Simulation summary

[r²SCAN with the gap of HSE06, with independent particles] rhombohedral Li2SnSe2Cl2 (R-3m, no. 166): film's extinction coefficient k at 193 nm = 1.31, film's refractive index n at 193 nm = 2.01
[r²SCAN, with independent particles] TiW2 (Fmmm): film's extinction coefficient k at 193 nm = 3.11, film's refractive index n at 193 nm = 1.25, thickness for an optical density of 3 at 193 nm = 35 nm
[r²SCAN with the gap of HSE06, with independent particles] CuPdO2 (Pmna): film's extinction coefficient k at 193 nm = 0.99, film's refractive index n at 193 nm = 1.73, thickness for an optical density of 3 at 193 nm = 107 nm
[r²SCAN, with independent particles] orthorhombic CoRuB2 (Pmn2_1, no. 31): film's extinction coefficient k at 193 nm = 2.01, film's refractive index n at 193 nm = 1.96